Simulation summary

compound  symmetry  method  remark  result
Ru3As2  P-3m1  PBEsol  -  unit cell volume 74.91 Å³; number of formula units Z 1; volume per atom 14.98 Å³
GaIrLaCa  Amm2  HSE06  -  unit cell volume 200.4 Å³; number of atoms in the cell 8
Bi2Sn3PdSr3  P-62m  r2SCAN  -  cell volume 271.5 Å³; number of atoms in the cell 9
VTaHf  P3m1  r2SCAN  doubtful  volume of the unit cell (Z = 1) 55.17 Å³
AlIn5P4As2  P3m1  rVV10  -  unit cell volume 321.0 Å³; number of formula units Z 1
Ni2UP2  I4/mmm  PET-OMat-S (machine-learned potential)  -  cell volume 138.8 Å³; number of atoms in the cell 10; volume per atom 13.88 Å³
WLaN3  Pmc21  PBEsol  -  cell volume V 126.9 Å³; number of atoms in the cell 10
CuIr3N  Pm-3m  LDA  -  volume of the unit cell (Z = 1) 62.66 Å³
Gd2O2Te  I4/mmm  MACE-MPA-0 (machine-learned potential)  -  volume of the unit cell (10 atoms) 199.9 Å³; volume per atom 19.99 Å³
MgSnN2  R-3m  PBEsol  -  unit cell volume (hexagonal axes) 134.6 Å³; number of formula units Z 3
Cd2Mg2Te3I2  I-4m2  rev-vdW-DF2  -  unit cell volume 663.5 Å³; number of formula units Z 2
NbGe2  Fddd  r2SCAN  -  cell volume 391.7 Å³; number of formula units Z 8; volume per atom 16.32 Å³
PdNi6Co  Fm-3m  r2SCAN  -  unit-cell volume (Z = 4) 360.0 Å³; volume per atom 11.25 Å³
ZnHgSeTe  R3m  PET-OMAD-S (machine-learned potential)  -  conventional cell volume (hexagonal axes) 339.7 Å³; number of atoms in the cell 12; volume per atom 28.31 Å³
CdAg2S4  I41/a  r2SCAN  -  cell volume 564.9 Å³; number of formula units Z 4
HgAuGe8  C222  AM05  -  cell volume (20 atoms) 392.5 Å³; volume per atom 19.62 Å³
TiBaO3  P21/m  r2SCAN  -  unit-cell volume (Z = 2) 192.3 Å³; volume per atom 19.23 Å³
Ca3Sr2Ba  P4/mmm  r2SCAN  -  unit cell volume 306.7 Å³; number of atoms in the cell 6; volume per atom 51.11 Å³
RhPt3  Pm-3m  MS0  -  volume of the unit cell 57.67 Å³; number of formula units Z 1; volume per atom 14.42 Å³
PbLi2PAs  P4mm  PBEsol  -  unit-cell volume 104.8 Å³; number of formula units Z 1
ordered Ge0.5Si2.5N4  I-4  PBE  -  conventional cell volume (28 atoms) 281.7 Å³
ZnCdTe2  P3m1  PET-OMAD-S (machine-learned potential)  -  unit-cell volume 124.3 Å³; number of formula units Z 1
ordered GaP0.5As0.5  P3m1  GFN1-xTB (tight binding)  -  unit-cell volume (4 atoms) 92.68 Å³; volume per atom 23.17 Å³
Sc4SnO2Se  P-6m2  PBEsol  -  cell volume V (8 atoms) 124.4 Å³; volume per atom 15.55 Å³
Cd4SnSe2Te3  R-3m  PBEsol  -  conventional cell volume (hexagonal axes) 778.1 Å³; number of formula units Z 3; volume per atom 25.94 Å³
MgSr2BaO  P4/mmm  OFR2  -  conventional cell volume 153.7 Å³; number of atoms in the cell 5
ScBa6LiTe4S6  P-3  r2SCAN+rVV10  -  unit cell volume 541.6 Å³; number of atoms in the cell 18; volume per atom 30.09 Å³
Tl2KCsO2  P-1  MACE-MPA-0+D3(BJ) (machine-learned potential)  -  unit cell volume 306.6 Å³; number of atoms in the cell 12
Sc4LaTe6  Cmcm  r2SCAN  -  unit cell volume 1246 Å³; number of formula units Z 4
ordered Mg0.5Zn0.5Ag  Fm-3m  r2SCAN+rVV10  -  volume of the conventional unit cell (16 atoms) 260.6 Å³
GeS2  Pna21  LDA  -  unit cell volume 261.3 Å³; number of formula units Z 4
FeSi-type AlPt  -  PBEsol  -  unit cell volume (Z = 4) 115.4 Å³